Simulation summary

CoRhNi<sub>4</sub>Zn<sub>2</sub>C<sub>2</sub> (I4/mmm, no. 139)
functional: r2SCAN
mass per unit volume: 8.510 g/cm³
mean nearest-neighbour distance: 2.029 Å
cell parameter a: 5.312 Å
c: 7.625 Å
average distance from the Rh site to its 2 nearest neighbors: 1.992 Å